Compound	Space group	Method	Remark	Result
orthorhombic ordered PtGe0.5Si0.5	Pmma, No. 51	PET-OMat-S (machine-learned potential)	-	conventional cell volume 126.0 Å³; number of atoms in the cell 8
UTa4C5	R-3m	r²SCAN	-	conventional cell volume (hexagonal axes, Z = 3) 353.1 Å³
rhombohedral BiSc3O6	R3, No. 146	SevenNet-0+D3(BJ) (machine-learned potential)	-	conventional cell volume (hexagonal axes) 378.8 Å³; number of atoms in the cell 30
monoclinic TaRuO4	P2_1/c, No. 14	LDA	doubtful	conventional cell volume 117.6 Å³; number of formula units Z 2
hexagonal Sb	P6_3/mmc, No. 194	GGA-PBEsol	-	conventional cell volume (2 atoms) 52.36 Å³
trigonal BaHfN2O8	P-3m1, No. 164	GGA-PBEsol	-	conventional cell volume (Z = 1) 157.9 Å³
monoclinic MgAg2Ga2	C2/m, No. 12	r²SCAN	-	conventional cell volume (Z = 2) 175.8 Å³
trigonal InAlN2	P3m1, No. 156	MACE-MPA-0 (machine-learned potential)	-	conventional cell volume 52.61 Å³; number of formula units Z 1; volume per atom 13.15 Å³